First-principles data

PdPt2Ta3 (space group P4/mmm) was studied in DFT-HSE06, where its volume of the unit cell (Z = 1) equals 96.27 Å³ and its volume per atom equals 16.05 Å³.

Within DFT (LDA), MgSiSr (space group P4_2/mmc) is found to have a unit-cell volume (6 atoms) of 169.9 Å³.

gamma-InSe (space group R3m) was studied in DFT-r2SCAN, where its cell volume (hexagonal axes) equals 369.5 Å³ and its number of formula units Z equals 6.

Be2HgTe4Zn (space group Cm) was studied in DFT-PBEsol, where its unit cell volume equals 423.5 Å³ and its number of atoms in the cell equals 16.

Zr3AuZn2 (space group P4/mmm) was studied in DFT-r2SCAN, where its volume of the unit cell equals 113.2 Å³ and its number of atoms in the cell equals 6.

Within r²SCAN+rVV10, CuGa2Nb (space group P4/mmm) is found to have a conventional cell volume of 58.08 Å³ and a number of atoms in the cell of 4.

MgCd3S2Se2 (space group Amm2) was studied in PBE+D3(BJ), where its cell volume equals 417.4 Å³, its number of formula units Z equals 2 and its volume per atom equals 26.08 Å³.

Within MACE-MPA-0 (machine-learned potential), Cl2Na (space group I4/mmm) is found to have a cell volume V of 375.5 Å³ and a number of atoms in the cell of 12.

NiSbY (space group F-43m) was studied in rVV10, where its conventional cell volume (12 atoms) equals 263.3 Å³.

Within DFT-HSE06, CdGe2O6Zn (space group R3) is found to have a unit-cell volume (hexagonal axes) of 319.2 Å³, a number of formula units Z of 3 and a volume per atom of 10.64 Å³.

Ag2Al2SSe3 (space group C2) was studied in DFT-PBEsol, where its volume of the unit cell equals 368.8 Å³ and its number of formula units Z equals 2.

Within DFT-r2SCAN, LaPtTlH2 (space group P63/mmc) is found to have a cell volume V (Z = 2) of 164.1 Å³ and a volume per atom of 16.41 Å³.

AgSbSe3 (space group C2/m) was studied in DFT-PBEsol, where its cell volume (Z = 4) equals 528.4 Å³ and its volume per atom equals 26.42 Å³.

Within DFT-HSE06, LuO4Sb (space group P2_1/c) is found to have a volume of the conventional unit cell (Z = 4) of 292.1 Å³ and a volume per atom of 12.17 Å³.

AgBaC3S2Tl (space group P-3m1) was studied in r²SCAN+rVV10, where its unit cell volume equals 337.8 Å³ and its number of formula units Z equals 2.

SrCr2Sb2 (space group P-3m1) was studied in DFT-HSE06, where its unit cell volume (5 atoms) equals 141.3 Å³.

Within DFT-PBEsol, Al3GaN4 (space group P3m1) is found to have a cell volume of 171.0 Å³, a number of formula units Z of 2 and a volume per atom of 10.69 Å³.

Within DFT-r2SCAN, Bi3Ir6Pb2S2 (space group R-3m) is found to have a unit cell volume (hexagonal axes) of 810.0 Å³ and a number of formula units Z of 3.

In6LaSc (space group P4/mmm) was studied in DFT-PBEsol, where its unit cell volume equals 192.8 Å³ and its number of formula units Z equals 1.

Within PW91, C3NTi4 (space group Pm-3m) is found to have a unit cell volume (8 atoms) of 80.00 Å³.

Within DFT (LDA), cadmium sulfide (space group P6_3/mmc) is found to have a volume of the unit cell of 79.15 Å³ and a number of atoms in the cell of 4.

Within SevenNet-l3i5 (machine-learned potential), AlO6Ti3 (space group R3) is found to have a cell volume (hexagonal axes, Z = 3) of 303.8 Å³.

La5Pt2Sn (space group I4/mcm) was studied in DFT-r2SCAN, where its conventional cell volume equals 959.0 Å³ and its number of formula units Z equals 4.

BP2Ru3Sc3 (space group P-62m) was studied in DFT-r2SCAN, where its volume of the conventional unit cell (Z = 1) equals 126.8 Å³.